DFT results

[PBEsol] Zr9O2N4 (10-2) (C2/m, monoclinic): E_surf = 1.90 J/m^2